GaSeBr (P3m1) | r²SCAN+rVV10 | cell volume 81.78 Å³ | number of formula units Z 1
InGaAl2N4 (Pmm2) | MACE-MPA-0+D3(BJ) (machine-learned potential) | volume of the conventional unit cell 94.25 Å³ | number of atoms in the cell 8
Ti₇Ru₄Cu₄ (I4/mmm) | PBE | volume of the conventional unit cell (30 atoms) 429.9 Å³ | volume per atom 14.33 Å³
Ba₃SrO₄ (Cmmm) | PBEsol+D3 | cell volume V 313.6 Å³ | number of formula units Z 2